First-principles data

Compound & Space group & System & Theory & Remark & Result \\
\hline
Cd2S3SeZn2 & No. 160 & - & DFT-HSE06 & - & calculated energy gap 2.19 eV \\
interface of Ga0.625Al0.375As with ZnSe0.75S0.25 (substrate: GaAs(110)) & - & - & HSE06 with spin–orbit coupling & this method failed a lab check: barrier for electrons & conduction band offset of ZnSe0.75S0.25 with respect to Ga0.625Al0.375As -0.344 eV \\
FePdTi6 & No. 12 & - & DFT-r2SCAN & - & calculated energy gap 0.00 eV \\
BeGa2O4 & I-42d & - & r²SCAN, quasi-harmonic to first order & - & thermal expansion coefficient along the c axis at 300 K calculated with r2SCAN 3.2 10⁻⁶/K \\
AsRhV & No. 62 & - & DFT-r2SCAN & - & incompressibility 170 GPa \\
AuGeInS2Se2 & No. 5 & -0.8% uniaxial deformation along [100] & DFT (LDA) & doubtful & harmonic average of the effective mass of holes over crystal directions 0.289 m_0 \\
AlPd4V & No. 123 & - & DFT-r2SCAN & - & cell volume per atom 14.5 A^3/atom \\
F6MoSc & No. 225 & - & r²SCAN+U & - & magnetization M 0.00 μ_B/atom \\
La2Pd17 & No. 166 & - & DFT-r2SCAN & - & plasma energy 2.65 eV; Fermi-surface rms average of vF 1.92 ×10⁵ m/s; ρ·λ 15.9 ×10⁻¹⁶ Ω m²; smallest principal plasma frequency 2.64 eV; largest principal plasma frequency 2.68 eV; product of resistivity and electron mean free path along the most favourable axis 15.8 ×10⁻¹⁶ Ω m² \\
As7Mn6Ni16 & No. 225 & - & DFT-r2SCAN & - & average Bader volume of Mn 12.2 Å3; average Bader volume of Ni 11.4 Å3; average Bader volume of As 14.6 Å3 \\
AlHfPt6 & No. 123 & - & DFT-r2SCAN & - & plasma energy 3.52 eV; Fermi-surface rms average of vF 3.90 ×10⁵ m/s; ρ·λ 17.2 ×10⁻¹⁶ Ω m²; smallest principal plasma frequency 3.40 eV; largest principal plasma frequency 3.58 eV; product of resistivity and electron mean free path along the most favourable axis 16.7 ×10⁻¹⁶ Ω m² \\
I2K2ORb2 & No. 139 & hydrogen interstitial defect & DFT-HSE06 & - & charge-state transition level (+1/0) referenced to the VBM 2.30 eV; charge-state transition level (+1/0) under the CBM 0.14 eV \\
HfZrSbP & P-3m1 & - & DFT-r2SCAN & - & average Bader volume of Hf 14.4 Å3; average Bader volume of Zr 14.7 Å3; average Bader volume of Sb 31.0 Å3; average Bader volume of P 23.6 Å3 \\
Mn2Sn & I4/mmm & - & DFT-HSE06 & doubtful: it relaxed to a cell whose proportions differ from the given one's by over 8% & calculated energy gap 0.00 eV \\
C8H7N3O4 & No. 2 & - & r²SCAN+rVV10 & - & elastic modulus c45 5.3 GPa; elastic modulus c46 3.6 GPa; elastic modulus c56 -2.9 GPa \\
CsCuLa2S4 & No. 63 & - & r²SCAN with spin–orbit coupling & - & spin splitting ΔEVB 0.00 meV; valence-band spin-splitting coefficient α 0.00 eV Å; conduction-electron spin splitting 0.00 meV; k-linear conduction-band spin-splitting coefficient 0.00 eV Å \\